Calculated properties

With r2SCAN+rVV10, we obtain for orthorhombic Mg₂OS (space group #59) a unit cell volume (Z = 2) of 109.4 Å³. Calculations on monoclinic TiF₃ (space group #15) with r2SCAN+U+rVV10 yield a unit cell volume (Z = 4) of 205.8 Å³ and a volume per atom of 12.86 Å³.